Compound & Symmetry & Theory & Unit cell volume (20 atoms) [Å³] \\
\hline
MnPS3 & C2/m & PBEsol & 403.4 \\